First-principles data

At the DFT (r2SCAN) level, Sr$_{2}$MgPt$_{3}$Al$_{4}$ [No. 115] shows a ρλ figure of merit along the worst transport axis of 30.5 ×10⁻¹⁶ Ω m².
At the DFT (r2SCAN) level, Ti$_{4}$Al [No. 74] shows an electric field gradient V$_{zz}$ at Al of -0.24 ×10²¹ V/m², a η$_{Q}$(Al) of 0.27, an absolute value of eQV_zz/h at the aluminum nucleus of 0.849 MHz and a highest Al NQR frequency of 0.251 MHz.
At the DFT (r2SCAN) level, Gd2ZnTiO6 [P21/c] (at 600 K) shows a frequency at which the normalised accumulated lattice thermal conductivity for 100 nm crystallites reaches 50% of 60 cm-1 and a frequency at which the normalised accumulated lattice thermal conductivity for 100 nm crystallites reaches 90% of 248 cm-1.
At the DFT (r2SCAN) level, RbNa$_{5}$Be$_{8}$O$_{11}$ [No. 2] shows a root-mean-square displacement of Rb along one axis at 0 K of 0.048 Å, a root-mean-square displacement of Na along one axis at 0 K of 0.071 Å, a root-mean-square displacement of Be along one axis at 0 K of 0.061 Å and a root-mean-square displacement of O along one axis at 0 K of 0.058 Å.
At the r2SCAN+rVV10 level, InGa$_{2}$Te$_{4}$ [No. 111] shows a ρλ figure of merit along the worst transport axis of 50.6 ×10⁻¹⁶ Ω m².
At the DFT (r2SCAN) level, Zr$_{6}$Ta$_{2}$WTc$_{7}$C$_{8}$ [No. 25] shows a compression modulus of 268 GPa.
At the r2SCAN+rVV10 level, CuScSb$_{2}$S$_{5}$ [No. 36] shows a K/μ of 1.41, a longitudinal sound velocity of 3.86 km/s, a transverse speed of sound of 2.33 km/s, an average elastic wave velocity v$_{m}$ of 2.57 km/s, a Debye temperature θ$_{D}$ of 273 K and a minimum lattice thermal conductivity κ$_{min}$ of 0.60 W/mK.
At the DFT (r2SCAN) level, NiInS2 [Cc] shows an electric field gradient V$_{zz}$ at Ni of 13.0 ×10²¹ V/m², a η$_{Q}$(Ni) of 0.28, an absolute value of eQV_zz/h at the nickel nucleus of 50.9 MHz, a highest Ni NQR frequency of 25.8 MHz, an electric field gradient V$_{zz}$ at In of -1.61 ×10²¹ V/m² and a η$_{Q}$(In) of 0.94.
At the DFT-PBEsol level, Sc$_{6}$Ga$_{2}$N [No. 225] ((001)-plane biaxial strain: +0.5%) shows a phonon-limited in-plane resistivity ρ$_{ab}$ at 300 K of 51.71 μΩ·cm, a phonon resistivity ρ$_{ph}$ parallel to c at T = 300 K of 51.78 μΩ·cm, a λ$_{e}$-ph of 0.281 and a conduction-electron mean free path at 300 K of 4.749 nm.
According to hybrid DFT (HSE06), Y$_{6}$AsPSe$_{4}$ [No. 12] has a theoretical band gap of 0.00 eV.
According to DFT (r2SCAN), HfZn16 [Cmcm] has a DOS(E$_{F}$) of 0.22 per eV per atom.
At the r2SCAN+U level, BaLaF$_{5}$ [No. 15] shows a formation energy from the elements of -4.37 eV atom⁻¹.